With r2SCAN meta-GGA, we obtain for the (0 1 0) surface of scandium titanium nitride Sc3TiN4 (space group No. 65) a surface energy of 1.41 J/m².
Calculations on beta-MnO2 with r²SCAN+U yield a highest phonon frequency of 813 cm-1, a mean phonon frequency of 445 cm-1, a Debye temperature of the mean phonon frequency of 853 K, a widest phonon gap of 38 cm-1, a zero point energy of 82.7 meV/atom and an isochoric specific heat at 298 K of 0.589 J/(g K).
With r²SCAN+rVV10 with HSE06 band edges, we obtain for a selenium vacancy in Zn3Te2Se (space group No. 9) (in the growth regime where the defect forms most readily) a formation energy with Fermi level in mid gap of 2.33 eV.
Calculations on C2/c V2Se9(110) deposited on C2/m Al2O3(100) with r²SCAN+rVV10 with HSE06 band edges yield a valence offset (film less substrate) of 1.69 eV and a conduction offset (film less substrate) of -3.42 eV.
Calculations on an oxygen substitutional on phosphorus in Be2SnGeP4 (space group No. 82) with r²SCAN with HSE06 band edges yield a transition level above valence band (+1/0) of 0.42 eV, a transition level below conduction band (+1/0) of 1.21 eV, a transition level above valence band (0/-1) of 0.71 eV and a transition level below conduction band (0/-1) of 0.92 eV.
Calculations on P63/mmc Tc(10-10) on top of Pca21 CoAsS(010) with r²SCAN+rVV10 (remark: this method failed a lab check: work of separation) yield a work of separation of 2.96 J/m².
Calculations on Yb3Ge5 on an InP(110) substrate with r²SCAN with HSE06 band edges (remark: this method failed a lab check: a barrier's change between two contacts on one III–V crystal; this method failed a lab check: a barrier's change between two nitrides or other such compounds on Si or Ge) yield an electron barrier of 0.231 eV and a hole barrier of 1.11 eV.
With r2SCAN meta-GGA, we obtain for the barium strontium fluoride Ba4SrF10 (space group No. 87) an energy above hull of 8 meV/atom, a cohesive energy of 5.44 eV/atom and a density of 4.81 g/cm³.
Calculations on K2LiIrF6 (space group Fm-3m) with r2SCAN meta-GGA yield a gap slope with pressure of 25.8 meV/GPa, a calculated gap slope with log volume of -1.46 eV, a calculated least direct gap slope with log volume of -1.46 eV and a hydrostatic bulk modulus of 56.5 GPa.
Calculations on Fe3Pt4Ga intermetallic (space group No. 123) with r²SCAN, with independent particles yield a film's extinction coefficient k at 365 nm of 2.89 and a film's refractive index n at 365 nm of 2.41.
Calculations on LaSmNI2Br (space group C2/m) with r²SCAN+rVV10 shifted to the HSE06 gap yield a refractive index at 589 nm (at 6° from a) of 2.29, a refractive index at 589 nm (along b) of 2.31 and a refractive index at 589 nm (nearly perpendicular to the ab plane) of 2.39.
With r²SCAN+U, we obtain for the thallium lead neptunium bromide TlPbNpBr6 (space group No. 163) a field gradient Vzz (Tl) of 1.15 ×10²¹ V/m², a field gradient's asymmetry (Tl) of 0.00, a field gradient Vzz (Pb) of 3.68 ×10²¹ V/m², a field gradient's asymmetry (Pb) of 0.00, a field gradient Vzz (Br) of -11.1 ×10²¹ V/m² and a field gradient's asymmetry (Br) of 0.44.
Calculations on the zinc phosphide ZnP (space group No. 61) with HSE06+SOC yield a undoped Seebeck coefficient with scattering by density of states (900 K) of 255 μV/K.
Calculations on the rubidium mercury chloride Rb4HgCl6 (space group No. 167) with r²SCAN+rVV10 yield an electrons per atom (filled shells, Rb 4p) of 6.0, a band centre from the valence band top (filled shells, Rb 4p) of -8.75 eV, an electrons per atom (filled shells, Hg 5d) of 10, a band centre from the valence band top (filled shells, Hg 5d) of -4.96 eV, an electrons per atom (filled shells, Cl 3p) of 5.7 and a band centre from the valence band top (filled shells, Cl 3p) of -1.15 eV.
Calculations on KCr3Se3 (space group P63/m) (at 300 K) with r2SCAN meta-GGA yield a cubic forces at classical thermal displacements percent of harmonic of 21, a four phonon percent of heat carrying phonons scattering of 15 and a tunnelling percent of conductivity of 5.
With r2SCAN meta-GGA, we obtain for the protactinium beryllium boride Pa2BeB10 (space group No. 55) a states at the Fermi level per eV per atom of its element (Pa 6d) of 0.32, a states at the Fermi level per eV per atom of its element (Pa 5f) of 2.20 and a states at the Fermi level per eV per atom of its element (B 2p) of 0.091.
With r²SCAN+rVV10, we obtain for the rubidium lithium plutonium sulfide Rb3LiPu2S6 (space group No. 12) a magnetisation of 0.29 T.
With r2SCAN meta-GGA, we obtain for V5Rh4Ir intermetallic (space group No. 123) a permittivity at 633 nm (ε1) of 2.6 and a permittivity at 633 nm (ε2) of 44.
With r²SCAN+rVV10, we obtain for FeNbSe3 (space group P-31c) an energy of formation of -0.65 eV per atom.
With HSE06 hybrid DFT, we obtain for the (110) surface of BaNiSb (space group P213) (9.7 Å film) a work function of 2.45 eV.
With r2SCAN meta-GGA, we obtain for Sr2TmRuO6 (space group P21/c) an elastic constant (C44) of 73.6 GPa, an elastic constant (C55) of 68.3 GPa, an elastic constant (C66) of 98.0 GPa, an elastic constant (C15) of -3.0 GPa, an elastic constant (C25) of 1.3 GPa and an elastic constant (C35) of 0.1 GPa.
Calculations on PbGa2I6 (space group R3) with r²SCAN+rVV10 yield an energy above hull of 0.0 meV/atom, a cohesive energy of 2.59 eV/atom, a density of 5.06 g/cm³ and a formation energy with spin-orbit coupling of -0.568 eV/atom.
With r²SCAN+D4, we obtain for the (201) surface of Nb2WO5I6 (space group C2) a surface energy of 0.21 J/m².
Calculations on Sn4As3Se (space group Cmmm) with r²SCAN+rVV10 yield an interband ε2 (3 eV) of 18 and an interband ε2 (5 eV) of 3.0.